Computed values

- Al2B2CaO7 (R-3c, no. 167): DFT-r2SCAN cell volume V (hexagonal axes) 939.6 Å³, number of formula units Z 6
- K3Rb5S4 (Pm, no. 6): mBEEF cell volume V 413.4 Å³, number of atoms in the cell 12
- CsSc12Si2Te12 (P2/m, no. 10): r2SCAN+rVV10 cell volume V 1436 Å³, number of atoms in the cell 54
- CoF3 (cobalt trifluoride) (R-3c, no. 167): SevenNet-0 (machine-learned potential) (remark: doubtful) cell volume V (hexagonal axes, 24 atoms) 339.9 Å³
- Cs2CuF12Pb4Rb (C2/m, no. 12): PBE0 cell volume V (Z = 2) 828.4 Å³, volume per atom 20.71 Å³
- Al2Rh5U (I4/mmm, no. 139): DFT-r2SCAN cell volume V 233.8 Å³, number of formula units Z 2
- Au2N3Ta4 (P63/mmc, no. 194): DFT-PBEsol cell volume V 231.5 Å³, number of atoms in the cell 18, volume per atom 12.86 Å³
- O8PbSiSn2 (C2/m, no. 12): r2SCAN+rVV10 cell volume V 269.5 Å³, number of formula units Z 2
- As2BaPd2 (P4/nmm, no. 129): DFT-r2SCAN cell volume V (Z = 2) 211.5 Å³
- AuLaSe2 (C2/m, no. 12): r2SCAN+D3(BJ) cell volume V 236.3 Å³, number of formula units Z 2
- Co2Mo (Fd-3m, no. 227): DFT-PBE cell volume V (Z = 8) 291.7 Å³
- HgSTe4 (Pmmn, no. 59): MACE-MPA-0 (machine-learned potential) cell volume V (12 atoms) 379.4 Å³